{"compound": "CsRb3S2", "space_group": "P-4m2", "method": "SevenNet-0 (machine-learned potential)", "atomic volume [Å3/atom]": 41.9}
{"compound": "Tl3NpBr2F6", "space_group": "P-3m1", "method": "DFT-r2SCAN", "Np spin moment magnitude (with SOC) [μ_B]": 1.65, "net spin moment with SOC [μB per formula unit]": 1.87}